compound	symmetry	case	functional	number of singly occupied orbitals in the +1 charge state	number of singly occupied orbitals in the 0 charge state	number of singly occupied orbitals in the -1 charge state
C9H10N4S2	P-1, #2	Si atom occupying a N lattice site (Si_{N}), 2i position, fractional coordinates 0.28, 0.49, 0.97	r²SCAN+rVV10 with HSE06 band edges	0.00	1	0.00